{"compound": "tetragonal yttrium oxide fluoride", "system": "Y vacancy", "method": "HSE06", "trap level E_t − E_v (+2/+3) [eV]": 0.93, "trap depth E_c − E_t (+2/+3) [eV]": 5.71}
{"compound": "ZnTe (zinc telluride)", "space_group": "No. 216", "system": "antisite Zn on the Te sublattice, at the defect's most favorable μ limit", "method": "r2SCAN+rVV10 with HSE06 band edges", "energy of defect formation with the Fermi level at the gap centre [eV]": 2.67}
{"compound": "CuGaS2 (copper thiogallate)", "space_group": "No. 31", "system": "p-type transport", "method": "HSE06 + SOC", "Seebeck coefficient at 300 K and a carrier concentration of 1e+18 cm⁻³ [uV/K]": 510, "Seebeck coefficient at 300 K and a carrier concentration of 1e+19 cm⁻³ [uV/K]": 314, "Seebeck coefficient at 300 K and a carrier concentration of 1e+20 cm⁻³ [uV/K]": 135, "Seebeck coefficient at 300 K and a carrier concentration of 1e+21 cm⁻³ [uV/K]": 20}
{"compound": "Zr2Ga3", "space_group": "No. 43", "method": "r2SCAN+rVV10", "spectral width of the hyperbolic region [eV]": 0.00, "C*": 4, "lightness L*": 76, "red–green coordinate a*": 1, "b* component in CIE L*a*b* color space": 4, "minimum plasma frequency over polarization directions [eV]": 2.63}
{"compound": "Mg6AgAu", "space_group": "No. 187", "method": "r2SCAN", "volume-normalized absorption cross section of a small nanosphere in water (400–700 nm) [μm²/μm³]": 12, "volume-normalized absorption cross section of a small nanosphere in water (700–1350 nm) [μm²/μm³]": 2.2}
{"compound": "Cs2CoSeSF", "space_group": "No. 8", "system": "+1% axial strain in the [11-20] direction", "method": "r2SCAN", "cell volume per atom [A^3/atom]": 23.4}
{"compound": "PdRh3", "space_group": "No. 187", "method": "PBEsol", "ρλ perpendicular to the c-axis [10⁻¹⁶ Ω m²]": 4.699, "c-axis resistivity scaling figure of merit (ρ_0λ) [10⁻¹⁶ Ω m²]": 4.358}
{"compound": "Sc4PdPt5", "space_group": "C2/m", "method": "r2SCAN", "ρλ along the worst axis [×10⁻¹⁶ Ω m²]": 22.0}
{"compound": "FeVO4·H2O", "space_group": "No. 2", "method": "r2SCAN+U and HSE06", "maximum polar-mode LO frequency ω_LO [cm⁻¹]": 3585}
{"compound": "CdIn4P4S", "space_group": "No. 160", "system": "n-type conduction", "method": "HSE06 + SOC", "Seebeck coefficient at 600 K and a carrier concentration of 1e+18 cm⁻³ [uV/K]": -297, "Seebeck coefficient at 600 K and a carrier concentration of 1e+19 cm⁻³ [uV/K]": -127}
{"compound": "YAl3Cl12", "space_group": "No. 151", "method": "r2SCAN+rVV10", "phonon cutoff frequency [cm⁻¹]": 593, "maximum longitudinal phonon frequency at the Gamma point [cm⁻¹]": 590}
{"compound": "AgPdSn2", "space_group": "No. 123", "system": "at the lattice parameters of AgInSn2", "method": "LDA", "mean density of states in a window of roughly ±0.2 eV centred on E_F [states/eV per atom]": 0.449, "mean Fermi velocity ⟨v_F⟩ [10⁵ m/s]": 7.306}
{"compound": "CuGa3As2Te2", "space_group": "No. 115", "system": "Eu dopant on a Cu site, at the defect's most favorable μ limit", "method": "r2SCAN+rVV10 with HSE06 band edges", "remark": "further charges may be stable", "energy of defect formation with the Fermi level at the gap centre [eV]": 2.34}
{"compound": "Rb3Re2O8", "space_group": "No. 166", "method": "HSE06", "theoretical energy gap for one spin direction [eV]": 5.88}
{"compound": "CaHfS3 (calcium hafnium sulfide)", "space_group": "No. 148", "method": "vdW-DF2", "electron effective mass m* [m_e]": 1.23}
{"compound": "Sc7Au3N2", "space_group": "Cmmm", "method": "r2SCAN", "electronic density of states at the Fermi level N(E_F) [per eV per atom]": 0.90}